r2SCAN gives UBN (space group No. 63) an energy given off in reacting with ice of 2.57 eV per molecule. r²SCAN+rVV10 predicts that U₃Ni₃Sb₄ (space group No. 220) has an energy given off in reacting with ice of 1.86 eV per molecule. r2SCAN gives fergusonite YNbO₄ (space group No. 15) an energy given off in reacting with ice of 0.00 eV per molecule. r²SCAN+rVV10 gives U₆Ni₆Sb₅As₃ (space group No. 146) (remark: the crystal is unstable) an energy given off in reacting with ice of 3.05 eV per molecule.